DFT (r2SCAN) predicts that Mg3Pd2Ag2 (C2/m) has an ε″ (interband, 0.5 eV) of 69, an ε″ (interband, 0.75 eV) of 51, an ε″ (interband, 1 eV) of 27, an ε″ (interband, 1.25 eV) of 17, an ε″ (interband, 1.5 eV) of 11 and an ε″ (interband, 2 eV) of 4.2.
DFT-PBEsol predicts that Hf3ZrN3 (R3m) has a near-Fermi-level density of states (DOS, window half-width ≈ 0.2 eV) of 0.623 states/eV per atom.
r²SCAN+rVV10 gives Cs6InAs3 (P21/m) a bulk modulus of 18 GPa.
r²SCAN+SOC gives CuMnV4O12 (C2) a μ₀M_spin of 0.19 T.
PET-OMat-S (machine-learned potential) gives Y3GeC (Pm-3m) an arithmetic mean of the Voigt and Reuss shear moduli of 62.86 GPa, a modulus of elasticity (Hill average) of 149.9 GPa, a single-crystal elastic constant C11 of 191.7 GPa, a single-crystal elastic constant C12 of 26.01 GPa, a single-crystal elastic constant C44 of 52.20 GPa and a VRH Poisson's ratio of 0.193.
DFT (r2SCAN) gives Ag<sub>5</sub>Hf (C2/m) a mean Bader charge on hafnium atoms of 1.66 e and a mean Bader charge on silver atoms of -0.33 e.
DFT (r2SCAN) predicts that AlGa<sub>4</sub>Au<sub>3</sub>Ba<sub>2</sub> (P-4m2) has a calculated band-gap energy of 0.0 eV.
DFT (r2SCAN) gives Ba4PdP2 (I-42d) a n (E ⊥ c) of 3.107 and a refractive index for light polarized along the c axis of 3.739.